Calculated properties

According to r2SCAN+rVV10, MgAl$_{2}$Se$_{2}$S$_{2}$ in R$\bar{3}$m has an rms vibrational amplitude of magnesium in the c direction at 298 K of 0.122 Å, an rms vibrational amplitude of magnesium in a direction perpendicular to c at 298 K of 0.106 Å, an rms vibrational amplitude of aluminum in the c direction at 298 K of 0.103 Å, an rms vibrational amplitude of aluminum in a direction perpendicular to c at 298 K of 0.096 Å, an rms vibrational amplitude of selenium in the c direction at 298 K of 0.105 Å and an rms vibrational amplitude of selenium in a direction perpendicular to c at 298 K of 0.091 Å.
According to r2SCAN+U, CrVF6 in R-3 has an rms vibrational amplitude of chromium in the c direction at 298 K of 0.067 Å, an rms vibrational amplitude of chromium in a direction perpendicular to c at 298 K of 0.070 Å, an rms vibrational amplitude of vanadium in the c direction at 298 K of 0.068 Å, an rms vibrational amplitude of vanadium in a direction perpendicular to c at 298 K of 0.070 Å, an rms vibrational amplitude of fluorine in the c direction at 298 K of 0.102 Å and an rms vibrational amplitude of fluorine in a direction perpendicular to c at 298 K of 0.097 Å.
At the r2SCAN level, Rb$_{2}$Cu(H$_{2}$P$_{2}$O$_{7}$)$_{2}$·2H$_{2}$O in P$\bar{1}$ shows an rms displacement of O along the a axis at 298 K of 0.145 Å, a root-mean-square displacement of oxygen atoms along b at 298 K of 0.160 Å and an rms vibrational amplitude of oxygen in the c direction at 298 K of 0.144 Å.
At the r2SCAN level, NdOF in Pnma shows an rms displacement of F along the a axis at 298 K of 0.112 Å, a root-mean-square displacement of fluorine atoms along b at 298 K of 0.126 Å and an rms vibrational amplitude of fluorine in the c direction at 298 K of 0.108 Å.
At the r2SCAN+U level, AlCrSbO6 in P42nm shows an rms vibrational amplitude of oxygen in the c direction at 298 K of 0.060 Å and an rms vibrational amplitude of oxygen in a direction perpendicular to c at 298 K of 0.068 Å.
According to r2SCAN, SrCaYRuO6 in Pc has an rms displacement of O along the a axis at 298 K of 0.086 Å, a root-mean-square displacement of oxygen atoms along b at 298 K of 0.087 Å and an rms vibrational amplitude of oxygen in the c direction at 298 K of 0.088 Å.
According to r2SCAN, LaAlGe in I4$_{1}$md has an rms vibrational amplitude of lanthanum in the c direction at 298 K of 0.076 Å, an rms vibrational amplitude of lanthanum in a direction perpendicular to c at 298 K of 0.074 Å, an rms vibrational amplitude of aluminum in the c direction at 298 K of 0.076 Å, an rms vibrational amplitude of aluminum in a direction perpendicular to c at 298 K of 0.103 Å, an rms vibrational amplitude of germanium in the c direction at 298 K of 0.073 Å and an rms vibrational amplitude of germanium in a direction perpendicular to c at 298 K of 0.092 Å.
According to r2SCAN, Sr$_{6}$CuRu$_{2}$O$_{12}$ in C2/m has an rms displacement of Sr along the a axis at 298 K of 0.091 Å, a root-mean-square displacement of strontium atoms along b at 298 K of 0.092 Å, an rms vibrational amplitude of strontium in the c direction at 298 K of 0.072 Å, an rms displacement of Cu along the a axis at 298 K of 0.067 Å, a root-mean-square displacement of copper atoms along b at 298 K of 0.070 Å and an rms vibrational amplitude of copper in the c direction at 298 K of 0.068 Å.
At the r2SCAN level, Ca$_{3}$Al$_{2}$N$_{4}$ in C2/c shows an rms displacement of Ca along the a axis at 298 K of 0.077 Å, a root-mean-square displacement of calcium atoms along b at 298 K of 0.077 Å, an rms vibrational amplitude of calcium in the c direction at 298 K of 0.093 Å, an rms displacement of Al along the a axis at 298 K of 0.064 Å, a root-mean-square displacement of aluminum atoms along b at 298 K of 0.061 Å and an rms vibrational amplitude of aluminum in the c direction at 298 K of 0.063 Å.
At the r2SCAN+U level, ErCoO$_{3}$ in Pnma shows an rms displacement of O along the a axis at 298 K of 0.066 Å, a root-mean-square displacement of oxygen atoms along b at 298 K of 0.067 Å and an rms vibrational amplitude of oxygen in the c direction at 298 K of 0.066 Å.
According to r2SCAN, FeSbTe in P2$_{1}$/c has an rms displacement of Fe along the a axis at 298 K of 0.069 Å, a root-mean-square displacement of iron atoms along b at 298 K of 0.063 Å, an rms vibrational amplitude of iron in the c direction at 298 K of 0.069 Å, an rms displacement of Sb along the a axis at 298 K of 0.074 Å, a root-mean-square displacement of antimony atoms along b at 298 K of 0.069 Å and an rms vibrational amplitude of antimony in the c direction at 298 K of 0.074 Å.
According to r2SCAN, CeHf7O16 in P1 has an rms displacement of O along the a axis at 298 K of 0.073 Å, a root-mean-square displacement of oxygen atoms along b at 298 K of 0.072 Å and an rms vibrational amplitude of oxygen in the c direction at 298 K of 0.072 Å.